Calculated properties

r2SCAN meta-GGA run on Sb4S3 (Pnma) finished: unit-cell volume (Z = 4) = 941.1 Å³
DFT (PBEsol) run on BaYSe₂Cl (No. 123) finished: conventional cell volume = 152.3 Å³, number of formula units Z = 1
r2SCAN+U run on Mg₂FeWO₆ (No. 1) finished: volume of the conventional unit cell = 219.2 Å³, number of atoms in the cell = 20, volume per atom = 10.96 Å³
DFT (PBEsol) run on ordered Hf₀.₅Zr₀.₅C (No. 227) finished: conventional cell volume (64 atoms) = 798.7 Å³, volume per atom = 12.48 Å³
SevenNet-l3i5 (machine-learned potential) run on La₂CF (No. 166) finished: unit cell volume (hexagonal axes) = 244.0 Å³, number of atoms in the cell = 12
r2SCAN+rVV10 run on Cu₂Ge₃As₂Te₂ (No. 44) finished: unit cell volume (36 atoms) = 858.6 Å³
r2SCAN+rVV10 run on LiTlTe2 (I-42d) finished: cell volume V = 537.9 Å³, number of formula units Z = 4
DFT (PBEsol) run on AgGaTe₂ (No. 140) finished: cell volume = 396.9 Å³, number of atoms in the cell = 16
r2SCAN meta-GGA run on Pd₂PtZn₂O₈ (No. 12) finished: volume of the unit cell (Z = 2) = 297.1 Å³
vdW-DF3-opt2 run on CaNiGeSi₂ (No. 107) finished: volume of the unit cell (Z = 2) = 166.7 Å³
DFT (PBEsol) run on Ru₂Ni₂Cu (No. 12) finished: unit cell volume = 118.9 Å³, number of formula units Z = 2
PET-OMat-S (machine-learned potential) run on SnWO₅ (No. 38) finished: cell volume = 203.9 Å³, number of atoms in the cell = 14
SOGGA run on In2GaAl3N6 (P3m1) finished: conventional cell volume = 145.8 Å³, number of formula units Z = 1
DFT (PBEsol) run on TlGaTe2 (I4/mcm) finished: conventional cell volume (16 atoms) = 468.8 Å³
r2SCAN meta-GGA run on Hg₃S₂Se (No. 44) finished: volume of the conventional unit cell = 325.9 Å³, number of formula units Z = 2, volume per atom = 27.16 Å³
DFT (PBEsol) run on LaAl₃O₆ (No. 15) finished: unit-cell volume (40 atoms) = 517.7 Å³
LAK run on InAs finished: unit cell volume (8 atoms) = 240.3 Å³
EAM (force field) run on NiAu2 (Cmcm) finished: unit cell volume (12 atoms) = 181.7 Å³
AM05 run on Ca2ZrTaO6 (Fm-3m) finished: unit cell volume = 529.8 Å³, number of formula units Z = 4
DFT (PBE) run on HfZr2N3 (Pmmn) finished: cell volume V (12 atoms) = 143.8 Å³
r2SCAN meta-GGA run on MgAl₂O₄ (No. 13) finished: cell volume = 132.6 Å³, number of atoms in the cell = 14
PET-OMat-S (machine-learned potential) run on Mn₂RuSi (No. 216) finished: cell volume (16 atoms) = 192.7 Å³
HSE06+D3 run on Cd2GeTe4 (I-4) finished: cell volume V = 436.2 Å³, number of atoms in the cell = 14
MACE-MPA-0 (machine-learned potential) run on Cr₂HF (No. 115) (remark: not the ground state; doubtful: it relaxed to a cell whose proportions differ from the given one's by over 8%) finished: unit cell volume = 70.73 Å³, number of formula units Z = 1